Simulation summary

Calculations on lithium lanthanum oxide (LiLaO2) in No. 14 with r²SCAN yield a max. phonon frequency of 653 1/cm, a maximum ωLO(Γ) of 653 1/cm, a phonon band centre of 303 1/cm, a Debye temperature ΘD based on the mean phonon frequency ⟨ω⟩ of 581 K, a largest phonon band gap of 12 1/cm and a vibrational energy at 0 K of 56.3 meV/atom.